{"formula": "Ti4NiZn3", "sg": "P4/mmm, #123", "xc": "DFT-r2SCAN", "energy of formation [eV/atom]": -0.26}
{"formula": "TaMnIrNi", "sg": "Pmmm, #47", "xc": "DFT-HSE06", "remark": "doubtful: it includes the strain energy of another functional's geometry", "energy of formation [eV/atom]": -0.28}
{"formula": "Na2PdS2", "sg": "Immm, #71", "xc": "RPA@r2SCAN", "energy of formation [eV/atom]": -1.05}
{"formula": "InRhF6", "sg": "R-3, #148", "xc": "DFT-HSE06", "energy of formation [eV/atom]": -2.22}
{"formula": "YCo4B4", "sg": "P42/nmc, #137", "xc": "DFT-r2SCAN", "energy of formation [eV/atom]": -0.42}
{"formula": "RbNaNi2Ir2AlSi3", "sg": "P4mm", "xc": "r2SCAN+rVV10", "energy of formation [eV/atom]": -0.40}
{"formula": "BaIr2O6", "sg": "P-31m", "xc": "DFT-r2SCAN", "energy of formation [eV/atom]": -1.40}
{"formula": "CaAu12", "sg": "I4/mmm, #139", "xc": "DFT-r2SCAN", "energy of formation [eV/atom]": -0.18}
{"formula": "CsMgZnCl5", "sg": "C2/c", "xc": "r2SCAN+rVV10", "energy of formation [eV/atom]": -1.96}
{"formula": "La2UO6", "sg": "Fddd, #70", "xc": "DFT-HSE06", "energy of formation [eV/atom]": -3.53}
{"formula": "rock-salt europium(II) telluride", "xc": "vdW-DF-cx", "energy of formation [eV/atom]": -1.72, "experiment": "formation enthalpy = -389.9 kJ/mol, or -2.021 eV/atom"}
{"formula": "NbCo4Ag", "sg": "F-43m, #216", "xc": "AM05", "remark": "doubtful: it includes the strain energy of another functional's geometry", "energy of formation [eV/atom]": -0.03}